First-principles data

Within r2SCAN, TiMnN2 (space group I4_1/amd) is found to have a λ at the reflectance dip of 490 nm and a R at the reflectance dip of 25 %.
GaAuAgMg2 (space group P2_1/m) was studied in r2SCAN, where its λ at the reflectance dip equals 550 nm and its R at the reflectance dip equals 62 %.
Within r2SCAN, PtCa3N (space group Pnma) is found to have a λ at the reflectance dip of 570 nm and a R at the reflectance dip of 22 %.
InAuCu2 (space group Pmmn) was studied in r2SCAN, where its λ at the reflectance dip equals 510 nm and its R at the reflectance dip equals 49 %.